Calculated properties

According to DFT (LDA), PdInSn in F-43m has a lowest Γ-point phonon frequency excluding acoustic modes (imaginary reported as negative) of 132.7 cm-1.